Calculated properties

Compound, Symmetry, Case, Theory, Maximum persistent local magnetic moment along one axis in the paramagnetic state (DMFT) [Bohr magnetons], max. local √⟨m_z²⟩ (DMFT) [Bohr magnetons]
trigonal Co2 Cu2 H5 Ni6, No. 164, "double counting: fixed, bands: r2scan, kelvin: 600", "r²SCAN+DMFT at 600 K with a fixed double counting, paramagnetic", 0.89, 1.63